Computed values

* Ba2BiV3O11 [P21/c]: r2SCAN shifted to the HSE06 gap lowest photon energy with direct absorption coefficient α_dir ≥ 1 μm⁻¹ 4.53 eV, calculated energy difference ΔE (absorption onset minus band gap) 0.03 eV, lowest photon energy with direct absorption coefficient α_dir ≥ 10 μm⁻¹ 4.61 eV, 589 nm absorption coefficient due to k-conserving transitions 0.00 per μm, ideal solar cell efficiency for a 0.5 μm thick absorber with direct absorption only 0.0 %
* monoclinic MnWO7Se [P2_1/c, monoclinic]: r2SCAN+U+rVV10 maximum atomic magnetic moment μ_max 4.18 Bohr magnetons, saturation magnetisation μ_0M_s 0.00 T, energetic preference for ferromagnetism over the lowest-lying alternative ordering -3 meV per magnetic atom
* amorphous Si55Ge34Ca11 oxide: r2SCAN+rVV10 (remark: a learned potential made the glass; this method failed its lab check; its conductivities tend to be low) Allen-Feldman thermal conductivity at 600 K 0.817 W m⁻¹ K⁻¹
* orthorhombic K8Sb2Se [Immm, orthorhombic], recoil-free γ-ray resonance absorption by antimony-121: r2SCAN+rVV10 antimony isomer shift referenced to InSb 1.18 mm/s, Mössbauer quadrupole coupling of antimony 2.68 mm/s, principal component of the electric field gradient at the antimony site -6.11 ×10²¹ V/m², asymmetry parameter of the electric field gradient at Sb 0.16